- Sr2MgZnN (P4/mmm): rev-vdW-DF2 formation energy -0.44 eV per atom